hexagonal Y3NiSn3Ge2 (P-62m, hexagonal) was studied in r²SCAN, where its average Bader charge of Y equals 1.60 e, its average Bader charge of Ni equals -0.68 e, its average Bader charge of Sn equals -0.44 e and its average Bader charge of Ge equals -1.41 e.